DFT results

Crystal	Symmetry	Functional	Result	experiment
Co2Mn	No. 63	r2SCAN meta-GGA	μ0M 2.33 T; P(EF) -34 %	-
NiCo5Mg2B2	No. 127	r2SCAN meta-GGA	μ0M 0.45 T; P(EF) -45 %	-
Pt8Co2V	No. 12	r2SCAN meta-GGA	μ0M 0.31 T; P(EF) -36 %	-
Ca11Re4O24	I41	r2SCAN meta-GGA	μ0M 0.047 T; P(EF) 87 %	-
GaNi14V	No. 123	r2SCAN meta-GGA	μ0M 0.44 T; P(EF) -74 %	-
U2LaRb3Se6	No. 12	r²SCAN+rVV10	μ0M 0.18 T	-
Rb4La3CeO8	R-3m	r²SCAN+U	μ0M 0.037 T	-
ZnRhNi6	No. 123	r2SCAN meta-GGA	μ0M 0.62 T; P(EF) -54 %	-
Fe17Y2C3	No. 166	r2SCAN meta-GGA	μ0M 1.78 T; P(EF) 39 %	Fe17Y2C3 (phase not stated): saturation magnetisation = 1.26 T
PuIBr	No. 12	r²SCAN+rVV10	μ0M 0.67 T; P(EF) 100 %	-
TiFr3F6	No. 71	r²SCAN+U	μ0M 0.051 T	-
ScMn3Ge2	P63/mmc	r2SCAN meta-GGA	μ0M 0.34 T; P(EF) -23 %	-